DFT results

HfZrTi2O8 (space group C222) was studied in PBEsol, where its unit cell volume equals 304.1 Å³ and its number of atoms in the cell equals 24.
Within PBEsol, monoclinic ordered Sc$_{0.4}$In$_{0.4}$Al$_{0.2}$N (space group C2/m, No. 12) is found to have a unit cell volume of 224.6 Å³, a number of atoms in the cell of 20 and a volume per atom of 11.23 Å³.
Within r²SCAN, rhombohedral Os1 Pa2 Se1 (space group R$\bar{3}$m, No. 166) is found to have a cell volume (hexagonal axes) of 288.2 Å³ and a number of atoms in the cell of 12.
Within r²SCAN+rVV10, monoclinic Sb1 Ta1 Te6 V1 (space group P2$_1$/m, No. 11) is found to have a cell volume (Z = 2) of 504.4 Å³ and a volume per atom of 28.02 Å³.
Within PBEsol, hexagonal La1 Sr1 (space group P$\bar{6}$m2, No. 187) is found to have a unit cell volume of 82.81 Å³ and a number of atoms in the cell of 2.
orthorhombic In5 Sn1 (space group Cmmm, No. 65) was studied in HSE06, where its volume of the unit cell (Z = 2) equals 321.6 Å³ and its volume per atom equals 26.80 Å³.
monoclinic As1 Nb2 Rb3 Se11 (space group Cc, No. 9) was studied in revPBE+D3, where its volume of the conventional unit cell (Z = 4) equals 1897 Å³.
Within r²SCANh, scandium orthoaluminate perovskite is found to have a unit cell volume (20 atoms) of 184.4 Å³.
orthorhombic Al1 In2 Sb3 (space group Cmmm, No. 65) was studied in SevenNet-l3i5 (machine-learned potential), where its conventional cell volume (Z = 4) equals 654.7 Å³ and its volume per atom equals 27.28 Å³.
TiSn2SiO8 (space group Cmm2) was studied in PBEsol, where its unit cell volume equals 253.9 Å³, its number of atoms in the cell equals 24 and its volume per atom equals 10.58 Å³.
trigonal Bi1 Cl6 K1 Sr1 (space group P$\bar{3}$1c, No. 163) was studied in r²SCAN+rVV10, where its volume of the unit cell (Z = 2) equals 586.3 Å³ and its volume per atom equals 32.57 Å³.
Within SOGGA, Lu4Se3S (space group Pm-3m) is found to have a cell volume of 164.6 Å³ and a number of atoms in the cell of 8.
Within rev-vdW-DF2, tetragonal Br1 Cd1 Cl2 K1 (space group P4/mmm, No. 123) is found to have a conventional cell volume of 149.7 Å³, a number of atoms in the cell of 5 and a volume per atom of 29.95 Å³.
Within PBEsol, monoclinic Os1 Sb1 Te1 (space group P2$_1$/c, No. 14) is found to have a cell volume of 264.5 Å³ and a number of atoms in the cell of 12.
Within HSE06, In3GaP4 (space group R-3m) is found to have a unit cell volume (hexagonal axes) of 470.1 Å³ and a number of formula units Z of 3.
NaSbO3 (space group R3c) was studied in PBE, where its cell volume (hexagonal axes) equals 358.6 Å³, its number of formula units Z equals 6 and its volume per atom equals 11.95 Å³.